Computed values

[r2SCAN] GaPtPdMg (F-43m): reflectance trough wavelength = 430 nm, reflectance at the local minimum of the reflection spectrum = 30 %
[HSE06+D3] TlGa₂O₆H₆F₃ (P-3c1): heat of formation = -1.52 eV per atom